Formula; Symmetry; Theory; Result
Lu2Si3N4O3; #113; MACE-MPA-0 (machine-learned potential); unit-cell volume (24 atoms) 278.0 Å³
Y3Ga5SiO14; #143; r²SCAN; unit-cell volume (23 atoms) 273.2 Å³
ZnCdSeTe; P3m1; PET-MAD-S 1.6 (machine-learned potential); unit-cell volume (4 atoms) 114.7 Å³
C9Si7; #6; GFN1-xTB (tight binding); unit-cell volume (Z = 1) 170.8 Å³
LiAu2As; #67; r²SCAN; unit-cell volume (16 atoms) 357.6 Å³
Cs4BaCaCl4IBr3; #38; MACE-MPA-0 (machine-learned potential); "unit-cell volume 1225 Å³; number of formula units Z 2; volume per atom 43.74 Å³"
K3NbS4; #62; r²SCAN+rVV10; "unit-cell volume (32 atoms) 916.8 Å³; volume per atom 28.65 Å³"
Ge7Sn; Cm; r²SCAN; unit-cell volume (16 atoms) 388.8 Å³
Cd3Zn3S2Te3Se; #6; PET-OMAD-S (machine-learned potential); unit-cell volume (Z = 1) 320.6 Å³
Nb3Sb; #223; PET-OMAD-S (machine-learned potential); "unit-cell volume 143.8 Å³; number of formula units Z 2; volume per atom 17.98 Å³"
AsGa2AlN4; #115; GGA-PBEsol; "unit-cell volume 96.68 Å³; number of atoms in the cell 8"
copper chromite; #141; HSE; "unit-cell volume 282.2 Å³; number of atoms in the cell 28; volume per atom 10.08 Å³"
MgNiZnSi; #186; r²SCAN; unit-cell volume (Z = 2) 113.0 Å³
cubic titanium trialuminide; -; EAM (force field); unit-cell volume (4 atoms) 66.45 Å³
Fe2VS4; #43; r²SCAN+rVV10; "unit-cell volume 922.9 Å³; number of formula units Z 8"
Sn; P43212; MACE-MPA-0 (machine-learned potential); unit-cell volume (12 atoms) 381.4 Å³
Cu2La2Sb2N; #139; GGA-PBEsol; "unit-cell volume (14 atoms) 303.1 Å³; volume per atom 21.65 Å³"
Ca2Pt2In; #15; SevenNet-0 (machine-learned potential); "unit-cell volume (Z = 4) 468.9 Å³; volume per atom 23.45 Å³"
CoBSe3; #12; r²SCAN+rVV10; unit-cell volume (Z = 4) 328.6 Å³
TlInRuH6; #149; r²SCAN; unit-cell volume (Z = 1) 113.9 Å³
W3Si2; P4/mbm; rMS-RPBEl; unit-cell volume (10 atoms) 143.0 Å³
BiSbTeSe2; #160; r²SCAN+rVV10; unit-cell volume (hexagonal axes, Z = 3) 449.7 Å³
double perovskite Sr2FeIrO6; #12; r²SCAN; "unit-cell volume 243.2 Å³; number of formula units Z 2"
AgIr2Cu; #123; LDA; unit-cell volume (Z = 1) 55.23 Å³